tetragonal calcium ferrate(VI) (I-4, No. 82), in the unit cell of CaRuO₄ / DFT-HSE06 / average distance from each atom to its closest neighbor: 1.777 angstrom / ⟨d⟩ from the Fe site to its 4 NNs: 1.633 angstrom